Simulation summary

Task: estimate the DFT (PBEsol) result for Nb8Ni2PdSb4 (I-42m, #121).
Answer: bulk modulus 169 GPa

Q: What does DFT (r2SCAN) give for C4Sc2Zr3 (C2/m, #12)?
A: The bulk modulus is 157 GPa.

Task: estimate the SevenNet-0 (machine-learned potential) result for In4La3O12Y (Pm, #6).
Answer: bulk modulus 137 GPa

Task: estimate the DFT (r2SCAN) result for H2Li2Pd (I4/mmm, #139).
Answer: bulk modulus 48 GPa

Q: What does r²SCAN+rVV10 give for Ga7Te10 (R32)?
A: The bulk modulus is 25 GPa.

Task: estimate the DFT (r2SCAN) result for FPRuSr (P4/nmm, #129).
Answer: bulk modulus 94 GPa

Task: estimate the r²SCAN+rVV10 result for C3H9Al3NO14P3 (Cc).
Answer: bulk modulus 42 GPa

Task: estimate the DFT (r2SCAN) result for Zr2Ru4Ga3 (C2/m).
Answer: bulk modulus 188 GPa

Task: estimate the r²SCAN+rVV10 result for IrSnTe4 (C2/m, #12).
Answer: bulk modulus 50 GPa

Task: estimate the DFT (PBEsol) result for InNi6Ta (P4/mmm, #123).
Answer: bulk modulus 208 GPa

Task: estimate the DFT (r2SCAN) result for Be2Pt2Tb (P4/nmm, #129).
Answer: bulk modulus 143 GPa

Q: What does r²SCAN+rVV10 give for Cs3Fe2S4 (Pnma, #62)?
A: The bulk modulus is 26 GPa.

Q: What does DFT (PBEsol) give for V6TaMo (P4/mmm)?
A: The bulk modulus is 206 GPa.

Q: What does rVV10 give for As2BiSb (R3m, #160)?
A: The bulk modulus is 32 GPa.

Task: estimate the r²SCAN+U result for Ba4MnO8Ru (Cmmm, #65).
Answer: bulk modulus 106 GPa

Q: What does DFT (r2SCAN) give for O3SnSr (P4/mbm, #127)?
A: The bulk modulus is 162 GPa.

Q: What does DFT (r2SCAN) give for Co3MnSe4 (P-43m, #215)?
A: The bulk modulus is 32 GPa.

Q: What does SevenNet-l3i5 (machine-learned potential) give for ordered Zn0.5Cd0.25Hg0.25S0.75Se0.25 (Pm, #6)?
A: The bulk modulus is 55 GPa.

As measured, F3KMg (Pm-3m) has a bulk modulus of 75.1 GPa (adiabatic).
Q: What does PET-MAD, Reuss's bound at 300 K, on a structure that the potential relaxed and DFT didn't give for perovskite F3KMg?
A: The bulk modulus is 74 GPa.

Q: What does DFT (r2SCAN) give for VPd4Au3 (I4/mmm)?
A: The bulk modulus is 168 GPa.

Task: estimate the PET-OMat-S (machine-learned potential) result for B2CPt2Y (I4/mmm, #139).
Answer: bulk modulus 205 GPa

Task: estimate the DFT (r2SCAN) result for NbO4Sb (Pnna, #52).
Answer: bulk modulus 86 GPa

Q: What does r²SCAN+rVV10 give for AgGaGeSe4 (I-4)?
A: The bulk modulus is 37 GPa.

Q: What does DFT (r2SCAN) give for BeGaNS (Pca2_1, #29)?
A: The bulk modulus is 137 GPa.